Computed values

CeMn2Si2 (I4/mmm, tetragonal) by time-dependent r²SCAN -> main EELS peak energy (TDDFT) 16.5 eV